Simulation summary

With DFT-PBE, we obtain for cubic Fe [Fm-3m] (remark: doubtful) a unit cell volume (4 atoms) of 41.06 Å³.
Calculations on monoclinic Bi$_{2}$AsSeS [C2/m] with SevenNet-l3i5 (machine-learned potential) yield a unit cell volume of 578.0 Å³, a number of atoms in the cell of 20 and a volume per atom of 28.90 Å³.
Calculations on TlCa2SbSe4 [Cmmm] with rev-vdW-DF2 yield a cell volume (16 atoms) of 434.9 Å³.
Calculations on cubic cesium gold rhodium fluoride (Cs$_{2}$AuRhF$_{6}$) [Fm-3m] with DFT (r2SCAN) yield a unit cell volume (40 atoms) of 702.8 Å³ and a volume per atom of 17.57 Å³.